Computed values

1. Sr3Lu2O2F8 (space group I4/mmm): HSE calculated band gap 6.0 eV
2. CaNi₂Pb (space group P4mm), double counting: fixed, kelvin: 600: PBEsol+DMFT at 600 K with a fixed double counting proportion of states on the magnetic ions at the poorer edge of the DMFT band gap, defined as 0 if the gap is absent or set by a broad band 0.0 %
3. Si3P5 (space group Pm-3m): GGA-PBEsol density 3.35 g/cm^3, density of states at the Fermi energy 0.32 per eV per atom
4. PtP₂H₂ (space group P-3m1): r²SCAN+rVV10 cell volume per atom 14 Å^3/atom
5. Sr₄GeO₆ (space group R-3c): HSE calculated band gap 4.5 eV
6. U₂OsAl₃ (space group P6₃/mmc): r²SCAN density 10.97 g/cm^3, E_hull (compound itself excluded from the hull) -15 meV atom⁻¹, E_coh per atom 5.37 eV per atom, density of states at the Fermi energy 0.83 per eV per atom; vs observed: density 11.65 g/cm³ (MgZn2 type (C14), X-ray density)
7. BaRh₂ (space group Fd-3m): r²SCAN+SOC cell volume per atom 20 Å^3/atom
8. La3PdPt2Sn3 (space group P-62m): PBEsol with the coupling to phonons Sommerfeld coefficient 8.79 mJ/(mol K²)